InGa6Al5O18 (space group P3) was studied in HSE06, where its calculated band gap equals 5.33 eV. Within r2SCAN+rVV10, the TiN (001)–Rh (111) interface is found to have a work of separation W_sep of 3.06 J/m², a W_ad (capped at 2γ_metal) of 3.06 J/m², a wetting angle θ of 81.6 degrees and an equilibrium interface separation d_eq of 2.18 Å. Within r2SCAN+rVV10, Ba2OTe (space group P4/nmm) is found to have a first moment of the normalized barium partial phonon density of states of 90 cm^-1, a first moment of the normalized oxygen partial phonon density of states of 284 cm^-1 and a first moment of the normalized tellurium partial phonon density of states of 77 cm^-1. NpPtBaO6 (space group #149) was studied in r2SCAN, where its formation energy relative to the convex hull equals 72 meV atom⁻¹, its cohesive energy equals 5.56 eV per atom, its ρ_calc equals 7.51 g/cc and its formation energy E_f calculated with spin–orbit coupling (SOC) equals -2.369 eV per atom.